ZrNbGa [I4/mmm] / PBEsol+DMFT at 600 K with a fixed double counting / magnetic-ion character at the poorer band edge in DMFT, set to 0 if gapless or if a wide band determines the gap 0.00 %
Tl(SO4)(OH) [P1] / r2SCAN shifted to the HSE06 gap / n∞ 1.79 / high-frequency relative permittivity 3.20 / refractive index at 589 nm 1.83 / optical birefringence (λ → ∞) 0.045 / 589 nm birefringence 0.049 / Abbe number (νd) 25